Calculated properties

alpha-niobium(IV) oxide, O 1s by HSE06 hybrid DFT -> binding energy from the valence band top 529.10 eV
cubic Cl6CrFr2Na (Fm-3m, #225) by r2SCAN + spin-orbit coupling -> magnetic anisotropy constant -0.0021 MJ/m³, magnetic anisotropy energy -0.0036 meV per magnetic atom